At the r2SCAN level, Tl3HgCd2F9 [P-3m1] shows a unit cell volume of 264.0 Å³, a number of atoms in the cell of 15 and a volume per atom of 17.60 Å³. According to r2SCAN, ScRu₃C [No. 221] has a unit cell volume (5 atoms) of 66.75 Å³. According to LDA, MgZn3S4 [Pmm2] has a unit cell volume of 158.3 Å³, a number of formula units Z of 1 and a volume per atom of 19.79 Å³. According to r2SCAN, Al₂B₃Sb₅ [No. 160] has a unit cell volume (hexagonal axes, Z = 3) of 674.7 Å³ and a volume per atom of 22.49 Å³. At the MACE-MPA-0 (machine-learned potential) level, Pb3Zn2SeSTe3 [Cm] shows a conventional cell volume of 666.1 Å³ and a number of formula units Z of 2. At the MACE-MPA-0 (machine-learned potential) level, Ca₂MgSbBi [No. 36] shows a conventional cell volume of 615.6 Å³ and a number of formula units Z of 4. At the MACE-MPA-0 (machine-learned potential) level, V9Ir [C2/m] shows a unit cell volume (20 atoms) of 269.5 Å³. At the r2SCAN level, Ba₃Pt₂Au₄ [No. 12] shows a volume of the unit cell of 495.2 Å³ and a number of atoms in the cell of 18.